Within r²SCAN, Y2GaSn2 intermetallic (C2/m, No. 12) is found to have a bulk modulus of 67 GPa.
titanium tungsten vanadium carbide (TiWVC3) (P3m1, No. 156) was studied in HSE, where its bulk modulus equals 340 GPa.
Pr2Ti2O7 (Fd-3m) was studied in r²SCAN, where its bulk modulus equals 195 GPa.
Within r²SCAN, K2Ce(NO3)6 (P21/c, No. 14) is found to have a bulk modulus of 21 GPa.
Ta8Nb3W2 intermetallic (P-1, No. 2) was studied in r²SCAN, where its bulk modulus equals 209 GPa.
Pd5Pt intermetallic (P-62m, No. 189) was studied in EAM (force field), where its bulk modulus equals 192 GPa.
Within r²SCAN, lanthanum manganese ruthenium phosphide (LaMnRuP2) (I-4m2, No. 119) is found to have a bulk modulus of 114 GPa.
Within r²SCAN, BiSiF7 (P21, No. 4) is found to have a bulk modulus of 48 GPa.